Calculated properties

| crystal | symmetry | method | result |
|---|---|---|---|
| Mg4Zn2In5 | P2/m | DFT-r2SCAN | ε″ (interband, 0.5 eV) 166; ε″ (interband, 0.75 eV) 113; ε″ (interband, 1 eV) 69; ε″ (interband, 1.25 eV) 40; ε″ (interband, 1.5 eV) 26; ε″ (interband, 2 eV) 14 |
| Ni2Cu3In | P6/mmm | DFT-r2SCAN | ε″ (interband, 3 eV) 11; ε″ (interband, 5 eV) 8.5 |